{"formula": "amorphous Sb39Ge8Te53", "xc": "r2SCAN+rVV10", "remark": "a learned potential made the glass", "clamped-ion relative permittivity": 22.6, "static dielectric constant": 57.5}
{"formula": "a-Ta-Bi-O (cation ratio Ta:Bi = 53:47)", "xc": "r2SCAN+rVV10", "remark": "a learned potential made the glass", "clamped-ion relative permittivity": 4.82, "static dielectric constant": 28.2}
{"formula": "a-B-N-C (35 at.% N and 14 at.% C, balance B, mass density 2.341 g cm⁻³)", "xc": "r2SCAN+rVV10", "remark": "a learned potential made the glass", "clamped-ion relative permittivity": 5.76, "static dielectric constant": 8.56}
{"formula": "a-Si37.3B3.7O17.1N41.9", "xc": "r2SCAN+rVV10", "remark": "a learned potential made the glass", "clamped-ion relative permittivity": 3.48, "static dielectric constant": 7.11}
{"formula": "a-Ge-Ti-Si-Ta-O (cation ratio Ge:Ti:Si:Ta = 33:27:24:16)", "xc": "r2SCAN+rVV10", "remark": "a learned potential made the glass", "clamped-ion relative permittivity": 3.14, "static dielectric constant": 8.22}
{"formula": "a-Se-Ge-As (25 at.% Ge and 10 at.% As, balance Se)", "xc": "r2SCAN+rVV10", "remark": "a learned potential made the glass", "clamped-ion relative permittivity": 6.43, "static dielectric constant": 10.0}
{"formula": "a-Al21.6Si15.9B3.3O39N20.1", "xc": "r2SCAN+rVV10", "remark": "a learned potential made the glass", "clamped-ion relative permittivity": 3.07, "static dielectric constant": 7.68}
{"formula": "a-Se-As-In (40 at.% As and 9 at.% In, balance Se)", "xc": "r2SCAN+rVV10", "remark": "a learned potential made the glass", "clamped-ion relative permittivity": 9.24, "static dielectric constant": 18.8}